With PBEsol, we obtain for KNa5H4F2 [Cmmm] a unit cell volume (24 atoms) of 352.8 Å³. With EAM (force field), we obtain for Fe [Fm-3m, #225] a unit cell volume (4 atoms) of 47.77 Å³. Calculations on wurtzite InN [P63mc] with r2SCAN yield a unit cell volume of 62.56 Å³ and a number of atoms in the cell of 4. With PBEsol, we obtain for Pb<sub>2</sub>CGe [R3m, #160] a unit cell volume (hexagonal axes, Z = 3) of 297.1 Å³.